DFT results

r2SCAN meta-GGA run on Pr2SnS5 (space group Pbam, #55) finished: electron effective mass = 0.21 m_e
r²SCAN+rVV10 run on Y5AgSe8 (space group F-43m, #216) finished: electron effective mass = 0.59 m_e
M11-L run on Ca2AlAsO6 (space group Fm-3m) finished: electron effective mass = 0.32 m_e
r²SCAN+U run on Ag2FeCrO4 (space group P-3m1, #164) finished: electron effective mass = 0.88 m_e
PBEsol+D3(BJ) run on Ga2Al2PAs3 (space group P3m1, #156), ε_[0001] = -1%, uniaxial (remark: doubtful) finished: electron effective mass = 0.15 m_e
r2SCAN meta-GGA run on uranophane (CaU2Si2O10(OH)2·5H2O) (space group P2_1, #4) finished: electron effective mass = 44.00 m_e
r2SCAN meta-GGA run on MgSc2O4 (space group Fd-3m, #227) finished: electron effective mass = 0.97 m_e
HSE06 hybrid DFT run on Y2SnTe4 (space group Cm, #8), 1 GPa finished: electron effective mass = 0.34 m_e